First-principles data

r2SCAN+rVV10 gives triclinic C$_{16}$H$_{15}$N$_{5}$O (space group P$\bar{1}$, triclinic) a cell volume V of 672.7 Å³ and a number of atoms in the cell of 74.
r²SCAN gives tetragonal calcium magnesium zinc oxide (CaMg$_{30}$ZnO$_{32}$) (space group P4/mmm, tetragonal) a cell volume V (Z = 1) of 605.4 Å³.
rev-vdW-DF2 gives monoclinic Zr$_{2}$PtS$_{4}$Se$_{2}$ (space group Cm, monoclinic) a cell volume V of 392.3 Å³ and a number of formula units Z of 2.
HSE06+D3 gives C15 HfCo$_{2}$ a cell volume V (24 atoms) of 325.0 Å³.
r²SCAN gives orthorhombic intermetallic SrPb (space group Cmcm, orthorhombic) a cell volume V (8 atoms) of 292.2 Å³.
GGA-PBEsol gives monoclinic intermetallic PdAg$_{2}$ (space group C2/m, monoclinic) a cell volume V of 189.9 Å³, a number of atoms in the cell of 12 and a volume per atom of 15.82 Å³.
PBEsol+D3(BJ) gives tetragonal intermetallic LaMg$_{6}$Al$_{2}$ (space group P4/mmm, tetragonal) a cell volume V of 198.1 Å³ and a number of atoms in the cell of 9.
rVV10 predicts that monoclinic vanadium tin selenide (VSnSe$_{4}$) (space group C2/m, monoclinic) has a cell volume V of 575.1 Å³, a number of formula units Z of 4 and a volume per atom of 23.96 Å³.
r²SCAN gives V3CrRu6Zn2 (space group P-3m1) a cell volume V of 158.9 Å³ and a number of formula units Z of 1.
r²SCAN predicts that CaSiO3 (space group I4/mcm) has a cell volume V of 182.2 Å³ and a number of atoms in the cell of 20.
r²SCAN gives URb$_2$Te$_3$O$_{12}$ (space group R$\bar{3}$m, rhombohedral) a cell volume V (hexagonal axes, 54 atoms) of 882.9 Å³.
PET-OMat-S (machine-learned potential) predicts that monoclinic SnGeSi$_{4}$ (space group Cm, monoclinic) has a cell volume V (Z = 2) of 277.0 Å³.
MACE-MPA-0 (machine-learned potential) predicts that hexagonal yttrium phosphide (YP$_{2}$) (space group P6/mmm, hexagonal) has a cell volume V (3 atoms) of 55.72 Å³.
SevenNet-l3i5 (machine-learned potential) gives Pb3ZrNb2O9 (space group Pmm2) a cell volume V (Z = 1) of 216.0 Å³.
OFR2 predicts that tetragonal intermetallic Sr$_{2}$PdLi (space group P4/mmm, tetragonal) has a cell volume V of 121.5 Å³ and a number of atoms in the cell of 4.
r²SCAN gives monoclinic intermetallic La$_{2}$Pd$_{2}$Pt$_{4}$Ga (space group C2, monoclinic) a cell volume V of 344.1 Å³ and a number of atoms in the cell of 18.
r2SCAN+rVV10 gives tetragonal Ag$_{2}$MgGeTe$_{4}$ (space group I$\bar{4}$2m, tetragonal) a cell volume V (16 atoms) of 503.7 Å³ and a volume per atom of 31.48 Å³.
DFT-LDA gives monoclinic indium gallium aluminum arsenide (InGa$_{2}$Al$_{2}$As$_{5}$) (space group Cm, monoclinic) a cell volume V of 464.8 Å³ and a number of formula units Z of 2.
r2SCANh gives SrSnAs2 (space group C2/c) a cell volume V of 1900 Å³, a number of atoms in the cell of 64 and a volume per atom of 29.68 Å³.
r²SCAN predicts that orthorhombic intermetallic Sr$_{2}$RhAu (space group Amm2, orthorhombic) has a cell volume V of 220.2 Å³ and a number of atoms in the cell of 8.
r²SCAN gives TaMn5Al4 (space group P4/mmm) (remark: doubtful) a cell volume V of 143.8 Å³ and a number of atoms in the cell of 10.
GGA-PBE predicts that monoclinic tin tungsten oxide (SnWO$_{5}$) (space group Pm, monoclinic) has a cell volume V (Z = 1) of 97.96 Å³.
PET-OMat-S (machine-learned potential) gives monoclinic vanadium chromium carbide (V$_{2}$Cr$_{2}$C$_{3}$) (space group C2/m, monoclinic) a cell volume V (14 atoms) of 138.3 Å³ and a volume per atom of 9.876 Å³.
GGA-PBEsol gives rhombohedral Ti$_{4}$CN$_{3}$ (space group R$\bar{3}$m, rhombohedral) a cell volume V (hexagonal axes, 24 atoms) of 226.9 Å³.